First-principles data

1. half-Heusler YPtBi: r2SCAN+rVV10 volume 24.8 Å³ per atom